Computed values

trigonal K₃Na(SeO₄)₂, hole carriers
functional: HSE06 + spin-orbit coupling
remark: The holes are so heavy that they may hop rather than move in bands, which the calculation assumes
absolute Seebeck coefficient S(T = 300 K) at doping level N = 1e+18 cm⁻³: 817 μV K⁻¹
absolute Seebeck coefficient S(T = 300 K) at doping level N = 1e+19 cm⁻³: 619 μV K⁻¹
absolute Seebeck coefficient S(T = 300 K) at doping level N = 1e+20 cm⁻³: 420 μV K⁻¹
absolute Seebeck coefficient S(T = 300 K) at doping level N = 1e+21 cm⁻³: 222 μV K⁻¹

Fr₂(OH)Br [P2₁/m]
functional: r2SCAN+rVV10
O–H nearest-neighbor distance: 0.97 Å
Fr–O nearest-neighbor distance: 2.89 Å
H–Br nearest-neighbor distance: 3.28 Å